DFT results

Ca3PdSi3 (calcium palladium silicide) (No. 63) by r2SCAN with the coupling to phonons => Sommerfeld coefficient γ in r2SCAN, with any correction for spin-orbit coupling 6.98 mJ/(mol K²)
intermetallic WPt2Cu (No. 47) by HSE06 => density of states within about 0.2 eV of the Fermi level 0.514 states/eV per atom, mean Fermi velocity 5.814 10⁵ m/s, shear modulus (Hill average) 114.4 GPa, Young's modulus (Hill average) 300.2 GPa, Poisson's ratio (Hill average) 0.312, longitudinal speed of sound in a polycrystal 4.770 km/s
NiAs-type aluminum phosphide (No. 194), (0001) slab, top layer a half layer of P, then Al by r²SCAN => tensile surface stress averaged over directions 0.4 N/m
lithium orthoantimonate (No. 139) by r²SCAN => hole mass (harmonic mean over directions) 1.242 m_e